[r²SCAN+SOC] barium indium fluoride Ba2InF8 (C2/m, monoclinic): magnetocrystalline anisotropy constant = 0.029 MJ/m³, anisotropy energy E_ani = 0.015 meV per magnetic atom, spin part of the magnetisation = 0.07 T
[r²SCAN+SOC] MnTeSe4 (C2/m, monoclinic): magnetocrystalline anisotropy constant = 0.56 MJ/m³, anisotropy energy E_ani = 0.52 meV per magnetic atom, magnetocrystalline anisotropy field μ₀H_A = 5.9 T, dimensionless magnetic hardness (κ) = 3.51, upper bound on (BH)_max = 11 kJ/m³, spin part of the magnetisation = 0.24 T
[r²SCAN+SOC] CuMnPtS4 (Imma): magnetocrystalline anisotropy constant = 0.74 MJ/m³, anisotropy energy E_ani = 0.56 meV per magnetic atom
[r²SCAN+SOC] Ag2ScTi2S6 (P-31m): magnetocrystalline anisotropy constant = -0.026 MJ/m³, anisotropy energy E_ani = -0.017 meV per magnetic atom